{"compound": "antiperovskite Sr₃BiN", "system": "temperature: 900, bands: hse06", "method": "Boltzmann transport with scattering in proportion to the density of states (r2SCAN's bands fitted to HSE06's, with spin-orbit coupling)", "Seebeck coefficient without doping at 900 K, with scattering in proportion to the density of states [μV/K]": 220}